Simulation summary

Within HSE06 with spin–orbit coupling, ReTe2 (space group P-1) is found to have a thermopower S (undoped, best-conducting direction, 600 K) of 325 uV/K, a thermopower S (undoped, best-conducting direction, 900 K) of 249 uV/K, a thermopower S at 600 K (undoped, direction of second-highest electrical conductivity) of 228 uV/K, a thermopower S at 900 K (undoped, direction of second-highest electrical conductivity) of 202 uV/K, a thermoelectric power of the undoped crystal along its least conducting principal axis at 600 K of 184 uV/K and a thermoelectric power of the undoped crystal along its least conducting principal axis at 900 K of 154 uV/K.